Simulation summary

r²SCAN run on Heusler NbCo2Al, under uniaxial strain of -1% in the [001] direction finished: calculated Eg = 0.00 eV
mBJ run on In2PBi in I-42d finished: calculated Eg = 0.00 eV
HSE run on SrMgCl4 (strontium magnesium chloride) in I41/a finished: calculated Eg = 6.70 eV
HSE run on BaAl2Sb2O7 in R32 finished: calculated Eg = 4.49 eV